orthorhombic Ca2Si (space group Pnma) / PET-OMAD-S (machine-learned potential) / conventional cell volume (12 atoms): 318.2 Å³ / volume per atom: 26.52 Å³